In3GaAs2Sb2 in Fmm2; GGA-PBE; volume of the unit cell 1002 Å³; number of formula units Z 4
GaAl2InAs2Sb2 in Cm; HSE; volume of the unit cell 435.2 Å³; number of formula units Z 2
MnFeZn4 in P4/mmm; r²SCAN; volume of the unit cell 81.68 Å³; number of atoms in the cell 6
TiHf4Ta3Si8 in Pmm2; GGA-PBE; volume of the unit cell 269.5 Å³; number of formula units Z 1
LaCs3Sb2O6 in P-3m1; r²SCAN; volume of the unit cell 282.5 Å³; number of formula units Z 1; volume per atom 23.54 Å³
Sr4TeSeH4 in P2/m; GGA-PBEsol (remark: doubtful: it relaxed to a cell whose proportions differ from the given one's by over 8%); volume of the unit cell 206.8 Å³; number of atoms in the cell 10
Sc2Hf2Pd9Pt3 in I4/mmm; GGA-PBEsol; volume of the unit cell (Z = 2) 493.3 Å³
Mg3STe2 in Immm; PET-MAD-S 1.6 (machine-learned potential); volume of the unit cell 280.6 Å³; number of atoms in the cell 12; volume per atom 23.38 Å³
SrO2 in C2/c; SCAN+rVV10; volume of the unit cell (Z = 4) 177.5 Å³
BaNiF5 in Immm; r2SCAN+U; volume of the unit cell 188.0 Å³; number of formula units Z 2; volume per atom 13.43 Å³
Mn2Sr3O8 in R-3m; GGA-PBEsol; volume of the unit cell (hexagonal axes) 526.4 Å³; number of atoms in the cell 39
MgCa in Pm-3m; PBE+D3(BJ); volume of the unit cell (Z = 1) 61.52 Å³
AgLi3Si2O6 in P21; GGA-PBEsol; volume of the unit cell (24 atoms) 262.9 Å³; volume per atom 10.96 Å³
La4CuMn3O12 in P-1; r2SCAN+U; volume of the unit cell (20 atoms) 238.0 Å³
Zr2Ta4InC4Bi in P3m1; r²SCAN; volume of the unit cell 189.8 Å³; number of atoms in the cell 12
LaCoAl2 in Cmmm; GGA-PBE; volume of the unit cell (16 atoms) 325.7 Å³
WCaO4 in I41/a; r²SCAN; volume of the unit cell (Z = 4) 314.1 Å³
Sn3SiO8 in C222; GGA-PBEsol; volume of the unit cell 296.3 Å³; number of formula units Z 2
Ni4AcCa in P63mc; r²SCAN; volume of the unit cell (Z = 2) 197.5 Å³
RuPdGe in F-43m; PET-OMat-S (machine-learned potential); volume of the unit cell 195.2 Å³; number of formula units Z 4
ZnMgSiGeO6 in R3; GGA-PBE; volume of the unit cell (hexagonal axes) 291.8 Å³; number of formula units Z 3; volume per atom 9.728 Å³
willemite-II Si3N4 in I-43d; MACE-MPA-0 (machine-learned potential); volume of the unit cell (28 atoms) 273.0 Å³
Zr2N in I41/amd; r²SCAN; volume of the unit cell 197.0 Å³; number of atoms in the cell 12; volume per atom 16.42 Å³
ZrGaAsO6 in P312; HSE; volume of the unit cell 94.05 Å³; number of atoms in the cell 9; volume per atom 10.45 Å³
AuLaTe in Pnma; GGA-PBE; volume of the unit cell (12 atoms) 353.3 Å³
Zn2S3 in Pna21; r2SCAN+rVV10; volume of the unit cell 394.4 Å³; number of atoms in the cell 20; volume per atom 19.72 Å³
Ti3AuC2 in P63/mmc; r²SCAN; volume of the unit cell (12 atoms) 151.8 Å³; volume per atom 12.65 Å³
CoAs6Te2 in P-62m; DFT-LDA; volume of the unit cell 182.5 Å³; number of formula units Z 1
MoLiNaO4 in P4122; r²SCAN; volume of the unit cell (28 atoms) 335.7 Å³
SnCdNa2Br6 in R3; vdW-DF3-opt1; volume of the unit cell (hexagonal axes) 895.2 Å³; number of atoms in the cell 30
Al5Pt in P4/mmm; EAM (force field); volume of the unit cell 95.44 Å³; number of atoms in the cell 6; volume per atom 15.91 Å³
Ti2HfBa3O9 in P-3m1; GGA-PBEsol; volume of the unit cell (Z = 1) 196.1 Å³